Calculated properties

[DFT-r2SCAN] RbZnP3O9 (R32, rhombohedral): largest electronic linear electro-optic coefficient r^el = 0.32 pm/V
[DFT-r2SCAN] SrNb6O16 (Amm2, orthorhombic): largest electronic linear electro-optic coefficient r^el = 0.25 pm/V